First-principles data

Within PBEsol+DMFT, Pd4AuSn (#12) is found to have an electronic specific heat coefficient Cel/T of 4.896 mJ/(mol K²).